Computed values

N3 W2 (Cm, no. 8) was studied in r2SCAN+DMFT at 600 K, paramagnetic, where its instantaneous on-site magnetic moment m_inst (DMFT) equals 1.615 μB, its long-time local moment from DMFT equals 0.06 μB and its gap in the paramagnetic DMFT spectral function equals 0.0 eV.